hexagonal TaNb₅N₆ (P6̄2m) by LDA → unit cell volume (Z = 1) 123.0 Å³
Sc3GaN4 (Cmmm) by r2SCAN+rVV10 → unit cell volume 175.2 Å³, number of formula units Z 2
monoclinic YAl₃N₄ (Pm) by PBEsol → unit cell volume 96.78 Å³, number of formula units Z 1, volume per atom 12.10 Å³
rhombohedral HgSi₂O₄ (R3̄m) by HSE06 → unit cell volume (hexagonal axes, 42 atoms) 956.3 Å³
SnIrSe (P21/c) by r2SCAN → unit cell volume 244.4 Å³, number of formula units Z 4
orthorhombic La₃Zn₂Sn₂ (Immm) by r2SCAN+rVV10 → unit cell volume 394.8 Å³, number of atoms in the cell 14
triclinic Ge₂O₃F₂ (P1̄) by r2SCAN → unit cell volume (Z = 2) 136.8 Å³
tetragonal Sr₂Zn₃As₂O₂ (I4/mmm) by PET-OMat-S (machine-learned potential) → unit cell volume 326.3 Å³, number of atoms in the cell 18
KNa2Fe2F7 (I4/mmm) by PBE+U → unit cell volume (Z = 2) 348.2 Å³, volume per atom 14.51 Å³
double perovskite NaCa₂IO₆ by r2SCAN → unit cell volume (Z = 2) 253.4 Å³
monoclinic ordered Ga₂Se₁.₅Te₁.₅ (Cm) by rVV10 (remark: doubtful: it relaxed to a cell whose proportions differ from the given one's by over 8%) → unit cell volume (20 atoms) 559.8 Å³, volume per atom 27.99 Å³
orthorhombic RaAg₂GeSe₄ (I222) by r2SCAN+rVV10 → unit cell volume 437.4 Å³, number of atoms in the cell 16, volume per atom 27.34 Å³
CaMgBe2Te4 (I-4) by r2SCAN+rVV10 → unit cell volume (16 atoms) 464.8 Å³, volume per atom 29.05 Å³
orthorhombic Ca₂Cu₈SbAs₃ (Amm2) by PBEsol → unit cell volume (28 atoms) 444.0 Å³
hexagonal ZrNi₂Se (P6₃/mmc) by PBE → unit cell volume (8 atoms) 119.5 Å³
HfSiGe2 (R3m) by PBE → unit cell volume (hexagonal axes) 303.9 Å³, number of formula units Z 3, volume per atom 25.33 Å³